Y16Hf15TiO56 [R-3m] by r²SCAN => magnetic moment per formula unit 0.00 μB
Ca3Al2As4 [C2/c] by r²SCAN+rVV10 => magnetic moment per formula unit 0.00 μB
Pb₃Gd₅ [P6₃/mcm] by r²SCAN => magnetic moment per formula unit 38.07 μB
NbHfO₄ [I4₁md] by r²SCAN => magnetic moment per formula unit 0.00 μB